Simulation summary

We ran r2SCAN on the (110) surface of InGaSb2 (Pmc21) (3.9 Å film) and found that its surface energy is 0.38 J/m^2.